Calculated properties

MnAl (Pm-3m) by DFT (LDA) (remark: another spin order may be lower) → magnetic moment 1.89 μB/formula unit
FeMnNi₄Pt₂ (C222) by DFT (LDA) (remark: another spin order may be lower) → total spin moment 8.81 μB per formula unit
CoPt₃ (R-3m) by DFT (r2SCAN) → net magnetic moment 3.01 μB per formula unit
copper chromium diselenide (R3m) by PBEsol+SOC (remark: other calculations of this phase find no net moment) → total magnetic moment 3.00 μB/formula unit
TiCu6Zn (C2/m) by r²SCAN+rVV10 → net moment per formula unit 0.00 μB
GeSb4Te4 (P-3m1) by r²SCAN+D4 → magnetic moment 0.00 μB/formula unit
Na₅O₈V₃ (F222) by DFT (r2SCAN) → magnetic moment 4.0 μB per formula unit
Ga₆GdO₃₆ScY₁₆ (Cm) by DFT (r2SCAN) (remark: the magnetic order is undecided) → net magnetic moment 7.00 μB/formula unit
CoLa₃Pt (P2₁/c) by DFT (r2SCAN) → magnetic moment 0.00 μB/formula unit
orthorhombic lutetium nickelate by DFT (r2SCAN) → total magnetic moment per formula unit 1.0 μB
HfO₄Pb (I4₁/a) by r²SCAN+rVV10 → total magnetization 0.00 μB per formula unit
Au₂Sc₂Y (P4/mbm) by DFT (r2SCAN) → net moment per formula unit 0.6 μB